HfGeSi2O8 [I-4m2] by HSE => calculated smallest direct gap 3.288 eV
ordered Mg$_{0.6}$Hg$_{0.4}$S [I$\bar{4}$m2] by HSE => calculated smallest direct gap 1.966 eV, hole mass (harmonic mean over directions) 0.623 m_e
YInI$_{6}$ [C2], 2D slab, 1 layer by MS1 => calculated smallest direct gap 2.257 eV
BeO [P6$_{3}$/m], at 1.5 GPa by SG4 => calculated smallest direct gap 6.620 eV; vs observed: BeO (P63mc) at ambient pressure: band gap = 10.6 eV
ordered Pb$_{2}$CdS$_{1.5}$Se$_{1.5}$ [C2/m] by r²SCAN => calculated smallest direct gap 0.913 eV
LiGaS2 [I-42d] by rVV10 => calculated smallest direct gap 2.945 eV; vs observed: LiGaS2 (Pna21): band gap = 4.15 eV
KNCO [R3m] by optB88-vdW => calculated smallest direct gap 4.617 eV
KO [Cmce], +1.5% uniaxial strain along [100], other dimensions held by B1WC => calculated smallest direct gap 3.881 eV